crystal, symmetry, case, functional, remark, result
Na3TaSe3S, R3m, -, HSE06, -, computed least direct gap 3.86 eV; computed band gap with spin-orbit coupling 3.65 eV; computed least direct gap with spin-orbit coupling 3.81 eV
SrAuZn2Ga, "I4mm, tetragonal", -, r²SCAN, -, nearest neighbours (Zn–Ga) 2.55 Å; nearest neighbours (Au–Ga) 2.58 Å; nearest neighbours (Sr–Au) 3.36 Å
Ba2CaUO6, "P2_1/c, monoclinic", electrons, HSE06+SOC, "The electrons are so heavy that they may hop rather than move in bands, which the calculation assumes", highest power factor over relaxation time (300 K) 0.42 ×10¹⁰ W/(m K² s); highest power factor over relaxation time (600 K) 0.22 ×10¹⁰ W/(m K² s); highest power factor over relaxation time (900 K) 0.15 ×10¹⁰ W/(m K² s)
Rb2Ga2Sb2O7, "P-3m1, trigonal", -, r²SCAN+SOC, -, valence spin splitting 0.00 meV; valence spin splitting coefficient α 0.00 eV Å; conduction spin splitting 0.00 meV; conduction spin splitting coefficient α 0.00 eV Å